Calculated properties

PBEsol predicts that ε-HFeO2 (remark: other calculations of this phase find no net moment) has a net magnetic moment of 1.00 μB/formula unit.
PBE+U predicts that Li2V6TlO12 (space group P-3) (remark: another spin order may be lower) has a total magnetic moment of 9.01 μB/formula unit.